Simulation summary

With r2SCAN+rVV10, we obtain for orthorhombic cesium protactinium fluoride (CsPaF6) [Cmme] a density of 5.21 g/cm³, an energy above competing phases of -39 meV/atom and a cohesive energy of 5.54 eV/atom.

Calculations on monoclinic strontium gallium uranium oxide (Sr2GaUO6) [P2_1/c] with r2SCAN yield a density of 7.10 g/cm³ and a cohesive energy of 6.01 eV/atom.

With r2SCAN, we obtain for tetragonal strontium platinum antimonide (SrPt3Sb) [P4mm] a density of 12.39 g/cm³, an energy above competing phases of 41 meV/atom and a states at Fermi level of 0.63 per eV per atom.

With r2SCAN+rVV10, we obtain for trigonal sodium calcium yttrium fluoride (NaCaYF6) [P3] a density of 4.11 g/cm³, an energy above competing phases of -10 meV/atom and a cohesive energy of 5.59 eV/atom.